Computed values

Sr2(CN2)F2 (P-3m1, no. 164), electrons by HSE06 + spin-orbit coupling → thermoelectric power at 900 K and a carrier density of 1e+18 cm⁻³ -578 μV/K, thermoelectric power at 900 K and a carrier density of 1e+19 cm⁻³ -381 μV/K, thermoelectric power at 900 K and a carrier density of 1e+20 cm⁻³ -193 μV/K, thermoelectric power at 900 K and a carrier density of 1e+21 cm⁻³ -56 μV/K
LiB13C2 (Imma), electrons by HSE06 + spin-orbit coupling → thermoelectric power at 900 K and a carrier density of 1e+18 cm⁻³ -714 μV/K, thermoelectric power at 900 K and a carrier density of 1e+19 cm⁻³ -516 μV/K, thermoelectric power at 900 K and a carrier density of 1e+20 cm⁻³ -320 μV/K, thermoelectric power at 900 K and a carrier density of 1e+21 cm⁻³ -145 μV/K
tetragonal perovskite barium titanate, holes by r²SCAN + spin-orbit coupling → thermoelectric power at 900 K and a carrier density of 1e+18 cm⁻³ 763 μV/K, thermoelectric power at 900 K and a carrier density of 1e+19 cm⁻³ 565 μV/K, thermoelectric power at 900 K and a carrier density of 1e+20 cm⁻³ 368 μV/K, thermoelectric power at 900 K and a carrier density of 1e+21 cm⁻³ 178 μV/K
BaLaCuS3 (Pnma, no. 62), electrons by r²SCAN + spin-orbit coupling → thermoelectric power at 900 K and a carrier density of 1e+18 cm⁻³ -618 μV/K, thermoelectric power at 900 K and a carrier density of 1e+19 cm⁻³ -424 μV/K, thermoelectric power at 900 K and a carrier density of 1e+20 cm⁻³ -229 μV/K, thermoelectric power at 900 K and a carrier density of 1e+21 cm⁻³ -62 μV/K
SrYSi4N7 (P63mc, no. 186), holes by r²SCAN + spin-orbit coupling → thermoelectric power at 900 K and a carrier density of 1e+18 cm⁻³ 780 μV/K, thermoelectric power at 900 K and a carrier density of 1e+19 cm⁻³ 581 μV/K, thermoelectric power at 900 K and a carrier density of 1e+20 cm⁻³ 383 μV/K, thermoelectric power at 900 K and a carrier density of 1e+21 cm⁻³ 184 μV/K
CaNb2F12 (C2, no. 5), electrons by r²SCAN + spin-orbit coupling (remark: The electrons are so heavy that they may hop rather than move in bands, which the calculation assumes) → thermoelectric power at 900 K and a carrier density of 1e+18 cm⁻³ -888 μV/K, thermoelectric power at 900 K and a carrier density of 1e+19 cm⁻³ -689 μV/K, thermoelectric power at 900 K and a carrier density of 1e+20 cm⁻³ -491 μV/K, thermoelectric power at 900 K and a carrier density of 1e+21 cm⁻³ -292 μV/K
Pd3V2S8 (P-3m1), electrons by r²SCAN + spin-orbit coupling (remark: The undoped crystal's own electrons and holes change the coefficient by 10 μV/K or more up to 10¹⁸ per cm³ at 900 K, and the second set's often at heavier doping and lower temperature too. Those values hang on the gap, and on giving electrons and holes the same relaxation time. r2SCAN usually makes a gap too narrow. HSE06 gives these bands a gap of 1.71 eV) → thermoelectric power at 900 K and a carrier density of 1e+18 cm⁻³ -429 μV/K, thermoelectric power at 900 K and a carrier density of 1e+19 cm⁻³ -492 μV/K, thermoelectric power at 900 K and a carrier density of 1e+20 cm⁻³ -304 μV/K, thermoelectric power at 900 K and a carrier density of 1e+21 cm⁻³ -124 μV/K
collinsite (Ca2Mg(PO4)2·2H2O), electrons by r²SCAN + spin-orbit coupling → thermoelectric power at 900 K and a carrier density of 1e+18 cm⁻³ -545 μV/K, thermoelectric power at 900 K and a carrier density of 1e+19 cm⁻³ -348 μV/K, thermoelectric power at 900 K and a carrier density of 1e+20 cm⁻³ -165 μV/K
InAlSeS2 (Cmc21, no. 36), holes by r²SCAN + spin-orbit coupling → thermoelectric power at 900 K and a carrier density of 1e+18 cm⁻³ 775 μV/K, thermoelectric power at 900 K and a carrier density of 1e+19 cm⁻³ 577 μV/K, thermoelectric power at 900 K and a carrier density of 1e+20 cm⁻³ 380 μV/K, thermoelectric power at 900 K and a carrier density of 1e+21 cm⁻³ 190 μV/K
Ca2AuN (Cmcm, no. 63), holes by HSE06 + spin-orbit coupling → thermoelectric power at 900 K and a carrier density of 1e+20 cm⁻³ 21 μV/K, thermoelectric power at 900 K and a carrier density of 1e+21 cm⁻³ 32 μV/K
Cu3SbSe4 (I-42m), electrons by r²SCAN + spin-orbit coupling (remark: The undoped crystal's own electrons and holes change the coefficient by 10 μV/K or more up to 10²¹ per cm³ at 300 K, up to 10²¹ at 600 K and up to 10²¹ at 900 K, and the second set's often at heavier doping and lower temperature too. Those values, of which some even have their sign reversed, hang on the overlap, and on giving electrons and holes the same relaxation time. r2SCAN can close a real gap. HSE06 gives these bands no gap) → thermoelectric power at 900 K and a carrier density of 1e+18 cm⁻³ 44 μV/K, thermoelectric power at 900 K and a carrier density of 1e+19 cm⁻³ 44 μV/K, thermoelectric power at 900 K and a carrier density of 1e+20 cm⁻³ 42 μV/K, thermoelectric power at 900 K and a carrier density of 1e+21 cm⁻³ 14 μV/K
Sr2Hf3O8 (C2/m, no. 12), holes by r²SCAN + spin-orbit coupling → thermoelectric power at 900 K and a carrier density of 1e+18 cm⁻³ 831 μV/K, thermoelectric power at 900 K and a carrier density of 1e+19 cm⁻³ 633 μV/K, thermoelectric power at 900 K and a carrier density of 1e+20 cm⁻³ 435 μV/K, thermoelectric power at 900 K and a carrier density of 1e+21 cm⁻³ 240 μV/K
LiYbSb (Pnma), electrons by r²SCAN + spin-orbit coupling (remark: The undoped crystal's own electrons and holes change the coefficient by 10 μV/K or more up to 10²¹ per cm³ at 300 K, up to 10²¹ at 600 K and up to 10²¹ at 900 K, and the second set's often at heavier doping and lower temperature too. Those values hang on the overlap, and on giving electrons and holes the same relaxation time. r2SCAN can close a real gap) → thermoelectric power at 900 K and a carrier density of 1e+18 cm⁻³ -73 μV/K, thermoelectric power at 900 K and a carrier density of 1e+19 cm⁻³ -73 μV/K, thermoelectric power at 900 K and a carrier density of 1e+20 cm⁻³ -72 μV/K, thermoelectric power at 900 K and a carrier density of 1e+21 cm⁻³ -64 μV/K
RhAsP (P21/c), holes by HSE06 + spin-orbit coupling → thermoelectric power at 900 K and a carrier density of 1e+18 cm⁻³ 400 μV/K, thermoelectric power at 900 K and a carrier density of 1e+19 cm⁻³ 429 μV/K, thermoelectric power at 900 K and a carrier density of 1e+20 cm⁻³ 249 μV/K, thermoelectric power at 900 K and a carrier density of 1e+21 cm⁻³ 108 μV/K
YAgP2S6 (P-31c, no. 163), holes by HSE06 + spin-orbit coupling → thermoelectric power at 900 K and a carrier density of 1e+18 cm⁻³ 813 μV/K, thermoelectric power at 900 K and a carrier density of 1e+19 cm⁻³ 614 μV/K, thermoelectric power at 900 K and a carrier density of 1e+20 cm⁻³ 416 μV/K, thermoelectric power at 900 K and a carrier density of 1e+21 cm⁻³ 220 μV/K
Sr4Bi2S (Cmce, no. 64), holes by HSE06 + spin-orbit coupling → thermoelectric power at 900 K and a carrier density of 1e+18 cm⁻³ 207 μV/K, thermoelectric power at 900 K and a carrier density of 1e+19 cm⁻³ 379 μV/K, thermoelectric power at 900 K and a carrier density of 1e+20 cm⁻³ 212 μV/K, thermoelectric power at 900 K and a carrier density of 1e+21 cm⁻³ 74 μV/K
Na2U2SiO8F2 (I41/amd, no. 141), electrons by r²SCAN + spin-orbit coupling (remark: The electrons are so heavy that they may hop rather than move in bands, which the calculation assumes) → thermoelectric power at 900 K and a carrier density of 1e+18 cm⁻³ -857 μV/K, thermoelectric power at 900 K and a carrier density of 1e+19 cm⁻³ -659 μV/K, thermoelectric power at 900 K and a carrier density of 1e+20 cm⁻³ -460 μV/K, thermoelectric power at 900 K and a carrier density of 1e+21 cm⁻³ -259 μV/K
Ag2GeS3 (Cmc21, no. 36), electrons by HSE06 + spin-orbit coupling → thermoelectric power at 900 K and a carrier density of 1e+18 cm⁻³ -444 μV/K, thermoelectric power at 900 K and a carrier density of 1e+19 cm⁻³ -252 μV/K, thermoelectric power at 900 K and a carrier density of 1e+20 cm⁻³ -97 μV/K
ZnGaAlSe4 (I-4, no. 82), electrons by r²SCAN + spin-orbit coupling → thermoelectric power at 900 K and a carrier density of 1e+18 cm⁻³ -470 μV/K, thermoelectric power at 900 K and a carrier density of 1e+19 cm⁻³ -282 μV/K, thermoelectric power at 900 K and a carrier density of 1e+20 cm⁻³ -150 μV/K
TlScSe2 (R-3m, no. 166), holes by HSE06 + spin-orbit coupling → thermoelectric power at 900 K and a carrier density of 1e+18 cm⁻³ 438 μV/K, thermoelectric power at 900 K and a carrier density of 1e+19 cm⁻³ 283 μV/K, thermoelectric power at 900 K and a carrier density of 1e+20 cm⁻³ 117 μV/K
half-Heusler ScPtBi, holes by HSE06 + spin-orbit coupling → thermoelectric power at 900 K and a carrier density of 1e+18 cm⁻³ 10 μV/K, thermoelectric power at 900 K and a carrier density of 1e+19 cm⁻³ 38 μV/K, thermoelectric power at 900 K and a carrier density of 1e+20 cm⁻³ 136 μV/K
Bi4MgO8 (P-1, no. 2), electrons by r²SCAN + spin-orbit coupling (remark: The undoped crystal's own electrons and holes change the coefficient by 10 μV/K or more up to 10¹⁸ per cm³ at 900 K, and the second set's often at heavier doping and lower temperature too. Those values hang on the gap, and on giving electrons and holes the same relaxation time. r2SCAN usually makes a gap too narrow. HSE06 gives these bands a gap of 1.68 eV) → thermoelectric power at 900 K and a carrier density of 1e+18 cm⁻³ -571 μV/K, thermoelectric power at 900 K and a carrier density of 1e+19 cm⁻³ -479 μV/K, thermoelectric power at 900 K and a carrier density of 1e+20 cm⁻³ -285 μV/K, thermoelectric power at 900 K and a carrier density of 1e+21 cm⁻³ -108 μV/K
titanium disulfide (TiS2) (P63mc, no. 186), holes by r²SCAN + spin-orbit coupling (remark: The undoped crystal's own electrons and holes change the coefficient by 10 μV/K or more up to 10¹⁸ per cm³ at 300 K, up to 10²⁰ at 600 K and up to 10²⁰ at 900 K, and the second set's often at heavier doping and lower temperature too. Those values hang on the gap, and on giving electrons and holes the same relaxation time. r2SCAN usually makes a gap too narrow. HSE06 gives these bands a gap of 0.68 eV) → thermoelectric power at 900 K and a carrier density of 1e+18 cm⁻³ 61 μV/K, thermoelectric power at 900 K and a carrier density of 1e+19 cm⁻³ 71 μV/K, thermoelectric power at 900 K and a carrier density of 1e+20 cm⁻³ 140 μV/K, thermoelectric power at 900 K and a carrier density of 1e+21 cm⁻³ 101 μV/K
DySI (Pmmn, no. 59), electrons by r²SCAN + spin-orbit coupling → thermoelectric power at 900 K and a carrier density of 1e+18 cm⁻³ -798 μV/K, thermoelectric power at 900 K and a carrier density of 1e+19 cm⁻³ -600 μV/K, thermoelectric power at 900 K and a carrier density of 1e+20 cm⁻³ -402 μV/K, thermoelectric power at 900 K and a carrier density of 1e+21 cm⁻³ -208 μV/K